Computed values

Formula	Symmetry	Theory	Result
ThCuSnH	P-3m1, no. 164	DFT-r2SCAN	volume of the unit cell 144.6 Å³; number of formula units Z 2
La4AgAuSi4	Cm	DFT-r2SCAN	volume of the unit cell 487.7 Å³; number of formula units Z 2
TaCrW	P-4m2, no. 115	DFT-r2SCAN	volume of the unit cell 186.2 Å³; number of atoms in the cell 12
BaPbZrSnO6	F-43m, no. 216	SevenNet-l3i5 (machine-learned potential)	volume of the unit cell 590.1 Å³; number of formula units Z 4; volume per atom 14.75 Å³
Cs3AuHCl	P21/m, no. 11	r2SCAN+rVV10	volume of the unit cell 474.1 Å³; number of formula units Z 2
SnAs3	Pmm2, no. 25	HSEsol	volume of the unit cell 86.95 Å³; number of atoms in the cell 4
BaSr2Cl6	I4/mmm, no. 139	r2SCAN+rVV10	volume of the unit cell 1206 Å³; number of atoms in the cell 36
delta-vanadia	-	DFT-r2SCAN	volume of the unit cell 305.8 Å³; number of atoms in the cell 28
CsLiPbF6	P312, no. 149	SevenNet-l3i5 (machine-learned potential)	volume of the unit cell (9 atoms) 180.6 Å³; volume per atom 20.07 Å³
BeCu3S4	P-43m, no. 215	DFT-PBEsol	volume of the unit cell 128.8 Å³; number of atoms in the cell 8
Al12Si	Im-3, no. 204	DFT-r2SCAN	volume of the unit cell (Z = 2) 430.8 Å³
zinc manganese oxide (ZnMn2O4)	I41/a, no. 88	r2SCAN+U	volume of the unit cell (28 atoms) 300.2 Å³
PdV7Ge4	P-3m1, no. 164	DFT-PBEsol	volume of the unit cell (Z = 1) 160.9 Å³; volume per atom 13.41 Å³
Zn2TiGeO6	R3, no. 146	MACE-MPA-0 (machine-learned potential)	volume of the unit cell (hexagonal axes, Z = 3) 316.0 Å³; volume per atom 10.53 Å³
Sn3HfO8	C2/m	DFT-PBEsol	volume of the unit cell 294.7 Å³; number of atoms in the cell 24
GaAlSb2	P3m1, no. 156	DFT-PBEsol	volume of the unit cell 115.8 Å³; number of formula units Z 1
Cu2Si	Fm-3m, no. 225	DFT-HSE06	volume of the unit cell 169.5 Å³; number of atoms in the cell 12
Ga2AlAs3	Imm2	DFT-PBEsol	volume of the unit cell 273.5 Å³; number of atoms in the cell 12
NbSiC2	P3m1, no. 156	DFT-PBEsol	volume of the unit cell 193.8 Å³; number of formula units Z 4; volume per atom 12.11 Å³
CaNi2Ge2	I4/mmm, no. 139	DFT-r2SCAN	volume of the unit cell (Z = 2) 163.5 Å³
Sc3ZrBN3	Pm-3m, no. 221	DFT-r2SCAN	volume of the unit cell 97.68 Å³; number of formula units Z 1
vacancy-ordered double perovskite cesium hexachlorostannate(IV)	Fm-3m, no. 225	DFT-PBEsol	volume of the unit cell 1101 Å³; number of formula units Z 4; volume per atom 30.60 Å³
B27 titanium monosilicide	-	CHGNet 0.3.0 (machine-learned potential)	volume of the unit cell 118.3 Å³; number of atoms in the cell 8
Cs3SbAsI9	P3m1	DFT-PBEsol	volume of the unit cell 593.3 Å³; number of formula units Z 1
Zn2SeCl2	I-4m2, no. 119	r2SCAN+D4	volume of the unit cell 236.7 Å³; number of formula units Z 2
Ag4CaSb2	R-3m	DFT-PBEsol	volume of the unit cell (hexagonal axes, 21 atoms) 447.7 Å³
Ca2VO3	C2/m	DFT-r2SCAN	volume of the unit cell 146.3 Å³; number of formula units Z 2
InAl2BP4	P3m1, no. 156	DFT-PBEsol	volume of the unit cell 154.6 Å³; number of formula units Z 1
HgMg4SSe4	R3m, no. 160	DFT-PBEsol	volume of the unit cell (hexagonal axes) 778.5 Å³; number of formula units Z 3
Hf3MoC3N	Amm2, no. 38	DFT-PBEsol	volume of the unit cell 183.1 Å³; number of atoms in the cell 16; volume per atom 11.45 Å³
NiCu6Al	P4/mmm, no. 123	DFT-PBEsol	volume of the unit cell 91.73 Å³; number of formula units Z 1; volume per atom 11.47 Å³
BGGS (BaGa2GeS6)	P1, no. 1	DFT-r2SCAN	volume of the unit cell 236.6 Å³; number of formula units Z 1; volume per atom 23.66 Å³